formula, method, Fröhlich coupling α of the electrons, binding of the electrons' large polaron [meV], mass of the electrons' large polaron [mₑ], Fröhlich coupling α of the holes, binding of the holes' large polaron [meV], mass of the holes' large polaron [mₑ]
trirutile-type Al2TeO6, DFT (r2SCAN), 1.49, 142.2, 0.616, 2.53, 246.3, 2.281